Calculated properties

compound, space group, theory, result
ScHfFeRh, P4mm, r²SCAN, principal EFG component Vzz at the Sc site -0.78 ×10²¹ V/m²; EFG asymmetry (Sc) 0.07; magnitude of e²qQ/h at the Sc site 4.16 MHz; maximum scandium nuclear quadrupole resonance (NQR) frequency 0.892 MHz; principal EFG component Vzz at the Hf site 0.44 ×10²¹ V/m²; EFG asymmetry (Hf) 0.83
monoclinic Na3Cr2US6, C2/m, r²SCAN, principal EFG component Vzz at the Cr site -0.27 ×10²¹ V/m²; EFG asymmetry (Cr) 0.02; magnitude of e²qQ/h at the Cr site 0.994 MHz; maximum chromium nuclear quadrupole resonance (NQR) frequency 0.497 MHz
monoclinic Tl2PaI4Br2, C2/m, r2SCAN+rVV10, principal EFG component Vzz at the Tl site -4.02 ×10²¹ V/m²; EFG asymmetry (Tl) 0.14; principal EFG component Vzz at the I site -7.53 ×10²¹ V/m²; EFG asymmetry (I) 0.23; magnitude of e²qQ/h at the I site 125 MHz; maximum iodine nuclear quadrupole resonance (NQR) frequency 37.2 MHz
rhombohedral Cs4PtP2, R-3m, r2SCAN+rVV10, principal EFG component Vzz at the P site -6.50 ×10²¹ V/m²; EFG asymmetry (P) 0.01